Crystal & Space group & System & Functional & Remark & Result \\
\hline
Al$_{4}$Ru & Cm, #8 & Ru-99 Mossbauer data & r2SCAN & - & average Mössbauer isomer shift (IS) referenced to ruthenium metal -0.43 mm/s \\
Na5CoO2Se & P4/mmm & - & r2SCAN & - & energy above hull (E$_{hull}$) 0.0 meV atom⁻¹; atomisation energy per atom 3.31 eV/atom; D$_{calc}$ 2.76 g/cm^3 \\
Zn2Si2AsP3 & C2 & - & r2SCAN & - & phonon contribution to the Helmholtz free energy (T = 50 K) 50 meV atom⁻¹; phonon contribution to the Helmholtz free energy (T = 100 K) 48 meV atom⁻¹; phonon contribution to the Helmholtz free energy (T = 200 K) 35 meV atom⁻¹; phonon contribution to the Helmholtz free energy (T = 298 K) 14 meV atom⁻¹; phonon contribution to the Helmholtz free energy (T = 600 K) -89 meV atom⁻¹; phonon contribution to the Helmholtz free energy (T = 1000 K) -285 meV atom⁻¹ \\
U$_{2}$ClF$_{6}$ & C2/m, #12 & - & r²SCAN+U & - & number of electrons in occupied 2p states per F atom 5.5; F 2p-band center vs. VBM (occupied states) -6.13 eV \\
Sb$_{2}$SeS$_{2}$ & C2/m, #12 & free holes & r²SCAN with spin–orbit coupling & The undoped crystal's own electrons and holes change the coefficient by 10 μV/K or more up to 10¹⁸ per cm³ at 900 K, and the second set's often at heavier doping and lower temperature too. Those values hang on the gap, and on giving electrons and holes the same relaxation time. r2SCAN usually makes a gap too narrow. HSE06 gives these bands a gap of 1.36 eV & Seebeck coefficient α for a doping density of 1e+18/cm³ at 600 K 640 μV/K; Seebeck coefficient α for a doping density of 1e+19/cm³ at 600 K 443 μV/K; Seebeck coefficient α for a doping density of 1e+20/cm³ at 600 K 256 μV/K; Seebeck coefficient α for a doping density of 1e+21/cm³ at 600 K 112 μV/K \\
Li4GdBiO6 & C2 & - & r2SCAN & - & energy above hull (E$_{hull}$) 56 meV atom⁻¹; atomisation energy per atom 4.56 eV/atom; D$_{calc}$ 5.94 g/cm^3; formation energy with SOC -2.053 eV/atom \\
Cu$_{3}$Ta & Fm$\bar{3}$m, #225 & - & HSE06 & - & V/N 13.2 Å^3/atom \\
Nb$_{5}$Si$_{3}$(11$\bar{2}$2) surface & P6$_{3}$/mcm, #193 & - & r2SCAN & - & vacuum work function 4.12 eV \\